DFT results

- PdZrGe (P6<sub>3</sub>mc, #186): AM05 unit cell volume (6 atoms) 103.8 Å³
- Zn<sub>2</sub>SnCd<sub>2</sub>Te<sub>5</sub> (Cm, #8): PET-MAD-S 1.6 (machine-learned potential) (remark: doubtful: this method may have relaxed the cell to another structure than the given one) unit-cell volume 669.7 Å³, number of atoms in the cell 20
- sulvanite NbCu<sub>3</sub>S<sub>4</sub>: MACE-MPA-0 (machine-learned potential) conventional cell volume 170.9 Å³, number of atoms in the cell 8
- NbGaSr<sub>2</sub>O<sub>6</sub> (I4/m, #87): LDA conventional cell volume 237.1 Å³, number of formula units Z 2
- VNb<sub>4</sub>Ta<sub>3</sub>N<sub>8</sub> (Cm, #8): PBEsol unit cell volume (32 atoms) 332.6 Å³, volume per atom 10.39 Å³
- Lu<sub>3</sub>K<sub>3</sub>SeS<sub>5</sub> (P31m, #157): r2SCAN conventional cell volume (12 atoms) 306.6 Å³
- body-centered cubic Ga (Im-3m, #229): PBE+D3 unit cell volume (2 atoms) 37.53 Å³
- Ni<sub>6</sub>PdAgLa<sub>4</sub>As<sub>8</sub> (I-42m, #121): r2SCAN volume of the unit cell (Z = 2) 714.1 Å³, volume per atom 17.85 Å³